DFT results

Compound; Symmetry; Case; Method; Formation energy with respect to competing phases (LDA) [meV atom⁻¹]
hexagonal NiWP; P-62m; compare: mixture; LDA against the same mixture; -11
trigonal lead(II) ferrocyanide; P-3; compare: mixture; LDA against the same mixture; 257
orthorhombic TaNBr; Pmmn; compare: mixture; LDA against the same mixture; 34
rhombohedral Zr3CuS6; R-3; compare: mixture; LDA against the same mixture; 24
rhombohedral Ni2Sm4CaB6; R-3m; compare: mixture; LDA against the same mixture; 19
tetragonal BeCaGe; P4/nmm; compare: mixture; LDA against the same mixture; 53
tetragonal SnRu2Pa2; P4/mbm; compare: mixture; LDA against the same mixture; -33